Task: estimate the r2SCAN+rVV10 result for monoclinic BaLaAlTe4(010) [P21/m] (Te termination above BaLaAlTe2, from the bulk band edges).
Answer: surface electron affinity 4.18 eV

Task: estimate the r2SCAN+rVV10 result for a-In0.66Zn0.18W0.16O1.65 (remark: a learned potential made the glass).
Answer: density 6.852 g/cm³, Young's modulus 97.246 GPa, mean coordination of the cations 5.366, mean bond length 2.085 Å and formation energy -1.867 eV/atom